Q: What does r2SCAN+rVV10 give for amorphous Al44Y23Hf19Ti14 oxide (remark: a learned potential made the glass)?
A: The Cahill-Pohl minimum thermal conductivity at 300 K is 1.1 W/(m K), the Cahill-Pohl minimum thermal conductivity at high temperature is 1.3 W/(m K), the longitudinal speed of sound is 6.06 km/s and the transverse speed of sound is 3.21 km/s.

Q: What does r2SCAN+rVV10 give for glassy Ta₀.₇₁Zr₀.₂₉O₂.₃₅₅ (remark: a learned potential made the glass)?
A: The Cahill-Pohl minimum thermal conductivity at 300 K is 0.80 W/(m K), the Cahill-Pohl minimum thermal conductivity at high temperature is 0.86 W/(m K), the longitudinal speed of sound is 4.28 km/s and the transverse speed of sound is 2.26 km/s.

Q: What does r2SCAN+rVV10 give for glassy Ge₂₄Sb₄₃Se₂₆Te₇ (remark: a learned potential made the glass; its conductivities tend to be high)?
A: The Cahill-Pohl minimum thermal conductivity at 300 K is 0.32 W/(m K), the Cahill-Pohl minimum thermal conductivity at high temperature is 0.33 W/(m K), the longitudinal speed of sound is 2.64 km/s and the transverse speed of sound is 1.49 km/s.

Q: What does r2SCAN+rVV10 give for amorphous Sb38As22Te40 (remark: a learned potential made the glass; its conductivities tend to be high)?
A: The Cahill-Pohl minimum thermal conductivity at 300 K is 0.26 W/(m K), the Cahill-Pohl minimum thermal conductivity at high temperature is 0.26 W/(m K), the longitudinal speed of sound is 2.33 km/s and the transverse speed of sound is 1.22 km/s.

Task: estimate the r2SCAN+rVV10 result for glassy Si–C–H (55 at.% Si, 35 at.% C and 10 at.% H, density 2.130 g/cm³) (remark: a learned potential made the glass).
Answer: Cahill-Pohl minimum thermal conductivity at 300 K 1.3 W/(m K), Cahill-Pohl minimum thermal conductivity at high temperature 1.6 W/(m K), longitudinal speed of sound 7.87 km/s and transverse speed of sound 4.94 km/s

Task: estimate the r2SCAN+rVV10 result for glassy Ge₂₅S₃₆Si₃₉ (remark: a learned potential made the glass; its conductivities tend to be high).
Answer: Cahill-Pohl minimum thermal conductivity at 300 K 0.68 W/(m K), Cahill-Pohl minimum thermal conductivity at high temperature 0.74 W/(m K), longitudinal speed of sound 4.87 km/s and transverse speed of sound 2.85 km/s

Q: What does r2SCAN+rVV10 give for glassy Al₀.₇₈P₀.₁₂Si₀.₁O₁.₆₇ (remark: a learned potential made the glass)?
A: The Cahill-Pohl minimum thermal conductivity at 300 K is 1.3 W/(m K), the Cahill-Pohl minimum thermal conductivity at high temperature is 1.6 W/(m K), the longitudinal speed of sound is 7.12 km/s and the transverse speed of sound is 4.01 km/s.

Q: What does r2SCAN+rVV10 give for glassy Hf₀.₇₆Si₀.₁₇Al₀.₀₇O₁.₉₆₅ (remark: a learned potential made the glass)?
A: The Cahill-Pohl minimum thermal conductivity at 300 K is 0.92 W/(m K), the Cahill-Pohl minimum thermal conductivity at high temperature is 1.0 W/(m K), the longitudinal speed of sound is 4.77 km/s and the transverse speed of sound is 2.53 km/s.